GdHgCd2 in Cmcm, orthorhombic; r²SCAN; largest local moment: 7.20 μB; net magnetization: 0.00 T; spin polarization ratio at the Fermi energy (absolute value): 0.0 %; energy gain of the FM state over the most stable alternative spin configuration: -9 meV per magnetic atom
ScSbS3 in Pnma; r²SCAN; total magnetic moment per atom: 0.00 μB/atom
Na4Si5N8 in C2, monoclinic; HSE06; theoretical band gap: 4.79 eV
lonsdaleite Si (10-10) surface, 9.9 Å film, hydrogen-capped; HSE06@PBE; theoretical minimum direct band gap: 1.414 eV; vs observed: bulk Si (Fd-3m): smallest direct gap = 3.37 eV (0 K, at Gamma point)